DFT results

r2SCAN meta-GGA gives amorphous Si65Ta35 oxynitride with 11% N (remark: a learned potential made the glass) a formation energy per atom of -2.668 eV per atom. r2SCAN meta-GGA gives FeNi2Pd6 (space group P-3) a theoretical bandgap of 0.0 eV. r2SCAN+SOC predicts that electron carriers in AsCdGeP (space group I212121) (remark: The undoped crystal's own electrons and holes change the coefficient by 10 μV/K or more up to 10¹⁸ per cm³ at 900 K, and the second set's often at heavier doping and lower temperature too. Those values hang on the gap, and on giving electrons and holes the same relaxation time. r2SCAN usually makes a gap too narrow. HSE06 gives these bands a gap of 1.07 eV) has a peak relaxation-time-normalized power factor at 300 K of 2.1 ×10¹⁰ W/(m K² s), a peak relaxation-time-normalized power factor at 600 K of 14 ×10¹⁰ W/(m K² s) and a peak relaxation-time-normalized power factor at 900 K of 37 ×10¹⁰ W/(m K² s). r2SCAN+SOC gives electron carriers in Lu2O4Sr (space group Pnma) a S (900 K, doping 1e+18 cm⁻³) of -601 uV/K, a S (900 K, doping 1e+19 cm⁻³) of -403 uV/K, a S (900 K, doping 1e+20 cm⁻³) of -213 uV/K and a S (900 K, doping 1e+21 cm⁻³) of -64 uV/K. r2SCAN shifted to the HSE06 gap gives AgBi2F8 (space group C2/m) a n(0) of 1.99, an optical dielectric constant of 3.96, an optical constant n at 589 nm of 2.09, an optical birefringence (λ → ∞) of 0.497, a birefringence at a wavelength of 589 nm of 0.677 and a lowest photon energy with direct absorption coefficient α_dir ≥ 1 μm⁻¹ of 1.92 eV. r2SCAN meta-GGA gives a dilute Ti solute on Nb's site in Nb2CS MAX phase (space group P63/mmc) (remark: with a chemical potential of -0.28 eV for the replaced atom) an enthalpy of dissolution of the solute from its elemental form of -1.45 eV. r2SCAN+SOC predicts that valence-band holes in Br2Na4O (space group I4/mmm) (remark: The holes are so heavy that they may hop rather than move in bands, which the calculation assumes) has a S (600 K, doping 1e+18 cm⁻³) of 844 uV/K, a S (600 K, doping 1e+19 cm⁻³) of 646 uV/K, a S (600 K, doping 1e+20 cm⁻³) of 447 uV/K and a S (600 K, doping 1e+21 cm⁻³) of 248 uV/K. r2SCAN+rVV10 with HSE06 band edges gives the M′-fergusonite-structured YTaO4(010)–Pd(001) interface an n-type Schottky barrier height of 1.69 eV. r2SCAN+SOC gives C3S2Cl4 (space group P21/c) a valence-band spin splitting of 0.00 meV, a linear-in-k valence-band spin-splitting parameter of 0.00 eV Å, a CB spin splitting of 0.00 meV and a spin-splitting parameter α of the conduction band of 0.00 eV Å. r2SCAN meta-GGA gives L21 Au2InSm a reflectance (λ = 450 nm) of 45 %, a reflectance (λ = 550 nm) of 72 %, a reflectance (λ = 633 nm) of 78 % and a reflectance (λ = 650 nm) of 79 %. HSE06 hybrid DFT gives Cu3S2Te2V (space group Cmm2) a theoretical bandgap of 1.3 eV. r2SCAN meta-GGA gives the Cu/ZnS(001) metal-semiconductor junction an interfacial energy of 1.05 J/m².